HSE06 run on Na14Cd2O9 (No. 147), indium-on-cadmium substitution finished: E(+1/0) - E_VBM = 2.79 eV, E_CBM - E(+1/0) = 0.09 eV
r²SCAN+rVV10 with HSE06 band edges run on Ca5Sn2As6 (No. 55), tin interstitial finished: E(+2/0) - E_VBM = 0.26 eV, E_CBM - E(+2/0) = 0.54 eV, E(0/-1) - E_VBM = 0.29 eV, E_CBM - E(0/-1) = 0.51 eV, E(-1/-2) - E_VBM = 0.61 eV, E_CBM - E(-1/-2) = 0.19 eV
DD-RSH-CAM run on Sn5(BF4)F9 (No. 14), fluorine vacancy, crystallographic site 4e, x/a = 0.12, y/b = 0.02, z/c = 0.5 (remark: further charges may be stable) finished: E(+1/0) - E_VBM = 4.02 eV, E_CBM - E(+1/0) = 2.46 eV, E(0/-1) - E_VBM = 4.21 eV, E_CBM - E(0/-1) = 2.27 eV
HSE06 run on Sc2Se3 (No. 12), interstitial hydrogen atom (remark: further charges may be stable) finished: E(+1/-1) - E_VBM = 1.29 eV, E_CBM - E(+1/-1) = 0.11 eV